Within r²SCAN, Cs<sub>2</sub>PdIrO<sub>6</sub> (P-3m1, no. 164) is found to have an average net Bader charge per Cs atom of 0.91 e, an average net Bader charge per Pd atom of 1.40 e, an average net Bader charge per Ir atom of 2.16 e and an average net Bader charge per O atom of -0.90 e.